Computed values

C38-type AlMnGe, dilute B on the Ge site (B<sub>Ge</sub>); r²SCAN; heat of solution at saturation: 1.42 eV; change of volume: -13.2 Å³ per solute atom; solute moment: -0.2 μB
triclinic SmBO3, magnesium-on-samarium substitution, on the 2i (0.06, 0.35, 0.27) site; r2SCAN with HSE06 band edges (remark: further charges may be stable); emission width at 300 K (electron capture at charge 0): 0.82 eV
C14H16CuN8O10 (P-1); r2SCAN+rVV10; elastic constant (C45): -11.3 GPa; elastic constant (C46): 1.3 GPa; elastic constant (C56): -2.7 GPa
tetragonal Co<sub>2</sub>ZrSc (No. 123); r²SCAN; permittivity at 633 nm (ε1): 11; permittivity at 633 nm (ε2): 17
Cmcm ScGe2(010) on Fm-3m SrS(100); r2SCAN+rVV10 (remark: this method failed a lab check: work of separation); work of separation: 0.719 J/m²
tetragonal PtFe<sub>8</sub>(310) slab (No. 139), 3 Fe termination above Fe<sub>2</sub>Pt; r²SCAN; tensile surface stress averaged over directions: 2.7 N/m
cubic MoLaRa<sub>2</sub>O<sub>6</sub> (No. 225), (001) biaxial strain, ε = -0.5%; SCAN+rVV10; density of states within about 0.2 eV of the Fermi level: 0.397 states/eV per atom; energy relative to the unstrained cell: 0.873 meV/atom; mean in-plane stress, positive in tension: -1.512 GPa
triclinic C<sub>14</sub>H<sub>14</sub>CdCl<sub>2</sub>N<sub>2</sub>O (No. 2); r2SCAN+rVV10; mean Bader basin volume (N): 13.8 Å³; mean Bader basin volume (H): 6.4 Å³; mean Bader basin volume (Cd): 19.3 Å³; mean Bader basin volume (C): 10.1 Å³; mean Bader basin volume (O): 15.0 Å³; mean Bader basin volume (Cl): 33.8 Å³
Ba7Sr2 (P-31m); r²SCAN; states at the Fermi level per eV per atom of its element (Ba 5d): 1.69; states at the Fermi level per eV per atom of its element (Sr 4d): 0.78
hexagonal Fe<sub>4</sub>MgSrO<sub>8</sub> (No. 193); HSE; computed band gap: 4.69 eV
a-LaO<sub>1.29</sub>N<sub>0.14</sub>/InP; r²SCAN (remark: a learned potential made the glass; this method failed its lab check); insulator density: 6.147 g/cm³; insulator's optical permittivity: 4.568
Sr3Te2S (I4/mmm), Te vacancy, in the growth that favours it most; r2SCAN+rVV10 with HSE06 band edges (remark: further charges may be stable); formation energy with Fermi level in mid gap: -0.42 eV
In0.3125Al0.5Ga0.1875As/AlAs on GaAs(001); HSE06+SOC; electron barrier from the first layer into the second: -0.092 eV; hole barrier from the first layer into the second: 0.404 eV; computed first layer's gap: 1.659 eV; computed second layer's gap: 1.971 eV
trigonal H<sub>3</sub>BO<sub>3</sub> (No. 145); r2SCAN+rVV10; electron mass (in the ab plane): 0.60 m_e; electron mass (along c): 0.54 m_e
RaMg2H6 (P4/mmm); r2SCAN shifted to the HSE06 gap; onset of direct absorption at 1 per μm: 4.27 eV; computed onset above band gap: 1.01 eV; onset of direct absorption at 10 per μm: 5.53 eV; direct absorption at 589 nm: 0.00 per μm; efficiency of an ideal solar cell 0.5 μm thick by direct absorption: 0.0 %
orthorhombic Y<sub>2</sub>SrO<sub>4</sub> (No. 63), Sr on the Y site (Sr<sub>Y</sub>), optimal growth conditions for forming the defect; r2SCAN with HSE06 band edges (remark: further charges may be stable); formation energy with Fermi level in mid gap: 0.20 eV
rhombohedral La<sub>2</sub>SbTe(10-14) slab (No. 166); RPBE; adsorption energy of N by RPBE: 0.22 eV
tetragonal Zn<sub>5</sub>SeTe<sub>4</sub> (No. 82), fixed Zn<sub>5</sub>STe<sub>4</sub> cell; r²SCAN; computed band gap: 1.89 eV
hexagonal Al<sub>3</sub>Co<sub>2</sub>W<sub>3</sub> (No. 189); PBEsol+SOC; density of states within about 0.2 eV of the Fermi level: 0.649 states/eV per atom
rhombohedral W<sub>2</sub>MgN<sub>4</sub> (No. 166); r²SCAN; volume: 9.6 Å³/atom
MgRuCuZn (Pmmm); r²SCAN; elastic constant (C44): 64.7 GPa; elastic constant (C55): 91.0 GPa; elastic constant (C66): 118 GPa
trigonal AlYN<sub>2</sub> (No. 156), (10-10) biaxial strain, ε = -1.5%; r²SCAN; lowest optical phonon at the zone centre (negative if imaginary): 176.9 cm⁻¹; mean lattice thermal conductivity at 300 K: 20.09 W/(m K); lattice thermal conductivity across the c axis at 300 K: 21.46 W/(m K); lattice thermal conductivity along the c axis at 300 K: 17.37 W/(m K); mean lattice thermal conductivity at 300 K with a single isotope of each element: 20.10 W/(m K)
BaCaTi2O6 (Amm2); r²SCAN; electrons per atom (filled shells, Ba 5p): 5.9; band centre from the valence band top (filled shells, Ba 5p): -10.53 eV; electrons per atom (filled shells, Ti 3d): 2.0; band centre from the valence band top (filled shells, Ti 3d): -3.29 eV; electrons per atom (filled shells, O 2p): 5.1; band centre from the valence band top (filled shells, O 2p): -2.43 eV
MgSc5Se8 (F-43m); r2SCAN+rVV10; interband ε2 (0.5 eV): 2.9; interband ε2 (0.75 eV): 2.0; interband ε2 (1 eV): 0.26; interband ε2 (1.25 eV): 0.77; interband ε2 (1.5 eV): 0.37; interband ε2 (2 eV): 0.01
triclinic C<sub>21</sub>H<sub>18</sub>Si (No. 2); r2SCAN+rVV10; formation energy: 0.05 eV/atom
tetragonal TaTi (No. 123); HSE; density of states within about 0.2 eV of the Fermi level: 1.548 states/eV per atom; mean Fermi velocity: 4.589 10⁵ m/s
monoclinic ZrCu<sub>2</sub>Ba<sub>2</sub>S<sub>5</sub> (No. 12); r2SCAN+SOC (remark: The undoped crystal's own electrons and holes change the coefficient by 10 μV/K or more up to 10¹⁹ per cm³ at 600 K and up to 10²⁰ at 900 K, and the second set's often at heavier doping and lower temperature too. Those values, of which some even have their sign reversed, hang on the gap, and on giving electrons and holes the same relaxation time. r2SCAN usually makes a gap too narrow. HSE06 gives these bands a gap of 0.95 eV); undoped conductivity over relaxation time (300 K): 0.0027 ×10¹⁸ per Ω m s; undoped conductivity over relaxation time (600 K): 0.19 ×10¹⁸ per Ω m s; undoped conductivity over relaxation time (900 K): 1.0 ×10¹⁸ per Ω m s
Li2Cr5(PO4)4 (P-1); r2SCAN+U; electrons per atom (filled shells, Cr 3d): 4.4; band centre from the valence band top (filled shells, Cr 3d): -1.65 eV; electrons per atom (filled shells, P 3p): 1.1; band centre from the valence band top (filled shells, P 3p): -7.64 eV; electrons per atom (filled shells, O 2p): 5.1; band centre from the valence band top (filled shells, O 2p): -5.41 eV
hexagonal Sn<sub>3</sub>Pd<sub>2</sub>IrY<sub>3</sub> (No. 189); r²SCAN; bulk modulus: 111 GPa
Mg4ZrN4 (P-1), N vacancy, site 2i at 0.02 0.32 0.88; r2SCAN with HSE06 band edges (remark: further charges may be stable); zero phonon line (hole capture at charge +1): 1.26 eV; relaxation energy (hole capture at charge +1): 0.69 eV; mean phonon energy (hole capture at charge +1): 44 meV; classical barrier to nonradiative capture (hole capture at charge +1): 0.12 eV; emission peak if radiative (hole capture at charge +1): 0.57 eV; emission width at 300 K (hole capture at charge +1): 0.50 eV
tetragonal Mn<sub>2</sub>WNb (No. 123), P4/mmm ordering, 67% unlike pairs; DFT-LDA (remark: doubtful: it includes the strain energy of another functional's geometry); energy relative to the Fm-3m order: 2.631 meV/atom
CaY2Mg2 (Cmcm); r²SCAN; shear modulus: 18.2 GPa; Young's modulus: 46.7 GPa; Poisson ratio: 0.28; density: 2.93 g/cm³; hydrostatic bulk modulus: 35.5 GPa; universal anisotropy index: 4.0